Cr2WNi9 (P-3m1) by DFT (PBEsol) => energy of mixing from CrNi3 and WNi3 in the Pm-3m structure -46.98 meV/atom, Poisson's ratio (Hill average) 0.295, longitudinal speed of sound in a polycrystal 6.124 km/s, transverse speed of sound in a polycrystal 3.300 km/s, elastic Debye temperature 492.0 K